According to PBEsol, Ca2Ga4Se5S3 (P1) has a unit cell volume of 326.6 Å³, a number of formula units Z of 1 and a volume per atom of 23.33 Å³.
At the r2SCAN level, Ga2 Rh1 (P4/mmm, No. 123) shows a unit cell volume (Z = 1) of 50.61 Å³ and a volume per atom of 16.87 Å³.
According to r2SCAN, orthorhombic antiperovskite Ba3GeO has a unit cell volume (20 atoms) of 621.0 Å³.
At the r2SCAN level, Mn2IrO4 (Cmmm) shows a conventional cell volume (Z = 2) of 157.9 Å³.
At the LDA level, ordered AuAlS0.5Se1.5 (C2, No. 5) (remark: doubtful: it relaxed to a cell whose proportions differ from the given one's by over 8%) shows a unit cell volume (16 atoms) of 351.9 Å³.
According to HSE06, Ta3W2Mo (Cmm2) has a cell volume V (12 atoms) of 200.7 Å³.
At the r2SCAN+SOC level, Ag1 Pt2 Y1 (I4/mmm, No. 139) shows a unit-cell volume of 144.5 Å³ and a number of formula units Z of 2.
At the r2SCAN+rVV10 level, Ag1 Li3 Pb2 Te4 (P-3m1, No. 164) shows a volume of the conventional unit cell of 555.2 Å³ and a number of atoms in the cell of 20.